Hf6Pb2Si (P-62m) by a learned potential, on slabs that it relaxed and DFT didn't → mean surface energy of the equilibrium shape, from slabs that a learned potential relaxed and DFT didn't 1.97 J/m², share of the equilibrium shape on its main form of face, from slabs that a learned potential relaxed and DFT didn't 36.1 %, flatness of the equilibrium shape, from slabs that a learned potential relaxed and DFT didn't 1, elongation of the equilibrium shape, from slabs that a learned potential relaxed and DFT didn't 1.1, sphericity of the equilibrium shape, from slabs that a learned potential relaxed and DFT didn't 0.97